Computed values

| compound | symmetry | case | functional | result |
|---|---|---|---|---|
| pyrite-type CdSe2 | - | wavelength: 630, thickness: 500, diameter: 5, bias: 0, gap: HSE06, bands: semilocal | AMSET (on r²SCAN's bands) | μ_n (photodiode) 30.7 cm2/V·s; μ_h (photodiode) 35.9 cm2/V·s |
| NaCl-type BaTe | - | - | AMSET (on r²SCAN's bands) | μ_n (photodiode) 24.8 cm2/V·s; μ_h (photodiode) 15.3 cm2/V·s |
| LiGaO2 | P41212 | wavelength: 193, thickness: 1200, diameter: 40, bias: 3, gap: G0W0, bands: semilocal | AMSET (on r²SCAN's bands) | μ_n (photodiode) 153.6 cm2/V·s; μ_h (photodiode) 8.6 cm2/V·s |
| ordered Ga0.5Al0.5N | Pmn21, orthorhombic | wavelength: 248, thickness: 2000, diameter: 50, bias: 3, gap: HSE06, bands: semilocal | AMSET (on r²SCAN's bands) | μ_n (photodiode) 1116.2 cm2/V·s |